First-principles data

compound; symmetry; system; theory; density of states within about 0.2 eV of the Fermi energy [states/eV per atom]
rhombohedral NiPtRu2 (11-20) surface; R3m; 4.0 Å film; r2SCAN; 1.497